RbK2PdF5 [P4/mbm], holes; HSE06 + SOC (remark: The holes are so heavy that they may hop rather than move in bands, which the calculation assumes); 600 K Seebeck coefficient when doped to 1e+18 carriers per cubic centimeter 847 uV/K; 600 K Seebeck coefficient when doped to 1e+19 carriers per cubic centimeter 648 uV/K; 600 K Seebeck coefficient when doped to 1e+20 carriers per cubic centimeter 450 uV/K; 600 K Seebeck coefficient when doped to 1e+21 carriers per cubic centimeter 249 uV/K
monoclinic ZnW2O6 [Cc]; r²SCAN+U; minimum W–O interatomic distance 1.83 Å; minimum Zn–O interatomic distance 1.93 Å
In2B3P2Sb3 [Imm2], on the lattice of In2B3As2Sb3; LDA; density of states within about 0.2 eV of the Fermi energy 0.209 states/eV per atom
orthorhombic BiScO3 [Pcca]; r2SCAN; m*_DOS (electrons) 0.45 m_0; effective conduction band density of states (300 K) 7.6e+18 cm⁻³; gap to the next-higher conduction band 0.97 eV; effective hole mass 1.4 m_0; hole DOS effective mass 1.8 m_0; effective density of states at the valence band edge at 300 K 6.2e+19 cm⁻³
monoclinic Sr2YVO6 [C2/m]; r2SCAN; band gap pressure coefficient 15.1 meV/GPa; calculated ∂E_g/∂(ln V) -2.31 eV; calculated volume deformation potential of the minimum direct band gap -2.31 eV; inverse volume compressibility 153 GPa
AgMnAs2O7 [C2]; r²SCAN+U; B/G 4.80; speed of longitudinal sound waves 5.01 km s⁻¹; transverse sound velocity 2.02 km s⁻¹; mean acoustic wave velocity 2.29 km s⁻¹; Debye temperature 293 K; minimum phonon thermal conductivity 0.93 W/mK
CsH5P2O6 [C2/c], H vacancy, site 8f at 0.19 0.43 0.4; r²SCAN with HSE06 band edges (remark: By its imaginary polar vibration the perfect crystal would distort at 0 K, and these numbers are for the undistorted form); no-phonon line energy for electron trapping by the defect in charge state 0 6.41 eV; relaxation energy for electron capture in charge state 0 2.15 eV; average phonon energy for electron capture in charge state 0 99 meV; classical electron capture barrier for charge state 0 2.11 eV; luminescence peak if a centre of charge 0 captures an electron radiatively 4.26 eV; emission FWHM at 300 K for electron capture in charge state 0 1.11 eV
orthorhombic LiCrVO4 [Imma]; r²SCAN+U; energy above the hull (EAH) 23 meV atom⁻¹; mass density 4.10 g/cm^3
BaPbCd2F8 [I-4m2]; r2SCAN; energy above the hull (EAH) 45 meV atom⁻¹; cohesion energy 4.06 eV per atom; mass density 6.41 g/cm^3; formation enthalpy with spin-orbit coupling -2.854 eV per atom
hexagonal NbVCAs [P6_3mc]; r2SCAN; As 4s-band center vs. E_F (occupied states) -11.94 eV; As 4p PDOS per atom integrated over occupied states 3.6; As 4p-band center vs. E_F (occupied states) -4.10 eV
triclinic Hf2NbVN4 [P-1], ordered P-1 structure with 80% unlike-atom pairs; r²SCAN+SOC (remark: doubtful: it includes the strain energy of another functional's geometry); configurational energy (Cm ordering taken as zero) -4.995 meV atom⁻¹
demicheleite-(Br) (BiSBr); r²SCAN+rVV10 and r²SCAN; mean LO phonon frequency ω_LO 18 meV
ScAg2AsS4 [P2/m]; HSE06; mean atomic volume 19.2 A^3/atom
monoclinic CsK2Na3Br6 [C2/m]; r²SCAN+rVV10; energy above the hull (EAH) 43 meV atom⁻¹; cohesion energy 3.10 eV per atom; mass density 3.29 g/cm^3
hexagonal TmRh3B2 [P6/mmm]; r2SCAN; shear modulus G 115 GPa; modulus of elasticity 297 GPa; Poisson coefficient 0.29; mass density 10.7 g/cm^3; inverse volume compressibility 231 GPa; universal anisotropic index 0.21
orthorhombic La2Zn3Al [Imm2]; r2SCAN; density of electronic states at ε_F 0.82 per eV per atom